DFT results

AM05 gives HfCu3SeS3 (R3m, No. 160) an average DOS within approximately ±0.4 eV of the Fermi level of 0.704 states/eV per atom and a mixing enthalpy with respect to P-43m HfCu3S4 and P-43m HfCu3Se4 of -3.473 meV atom⁻¹.

r2SCAN+rVV10 gives the lanthanum zinc selenide La2ZnSe4 (Fd-3m, No. 227) a distance between the nearest zinc and selenium atoms of 2.52 angstrom and a distance between the nearest lanthanum and selenium atoms of 3.00 angstrom.

r2SCAN+U gives NaFeAmWO6 (P21, No. 4) a W 5d orbital occupancy per atom of 3.0, a DOS-weighted average of E − E_VBM over occupied W 5d states of -6.23 eV, an O 2p orbital occupancy per atom of 4.9 and a DOS-weighted average of E − E_VBM over occupied O 2p states of -4.36 eV.

r²SCAN predicts that the Sr-Ni-Pt-Sn compound Sr2Ni3PtSn4 (P-4m2, No. 115) has a distance between the nearest nickel and tin atoms of 2.58 angstrom, a distance between the nearest platinum and tin atoms of 2.63 angstrom and a distance between the nearest strontium and tin atoms of 3.41 angstrom.

r²SCAN predicts that the Mg-Mn-Zn compound MgMn2Zn (F-43m, No. 216) has an E_form of -0.04 eV per atom.

r2SCAN+rVV10 with HSE06 band edges gives P63mc CdSe (11-20)/I4/mmm Ba2HfS4 (110) a VBO (CdSe − Ba2HfS4) of 1.15 eV and a CBO (CdSe − Ba2HfS4) of 0.98 eV.

r2SCAN+rVV10 gives InPSeS3 (P1, No. 1) an electron DOS mass m_de of 1.2 m_e, a N_C (300 K) of 3.4e+19 cm⁻³, an energy separation to the next conduction band of 0.48 eV, a hole mass of 0.89 m_e, a density of states effective mass of holes of 0.87 m_e and a VB effective density of states at 300 K of 2e+19 cm⁻³.

r²SCAN predicts that the lithium copper fluoride LiCuF2 (R-3m, No. 166) has a distance between the nearest copper and fluorine atoms of 1.82 angstrom and a distance between the nearest lithium and fluorine atoms of 1.98 angstrom.